Simulation summary

Zn9Ir2La3 [Immm]; r²SCAN; Drude plasma frequency: 2.97 eV; rms band velocity at the Fermi level: 3.29 ×10⁵ m/s; bulk resistivity × electron mean free path: 20.5 ×10⁻¹⁶ Ω m²; plasma frequency along the direction where it is lowest: 2.56 eV; max. plasma freq.: 3.48 eV; ρλ product along the best axis: 15.9 ×10⁻¹⁶ Ω m²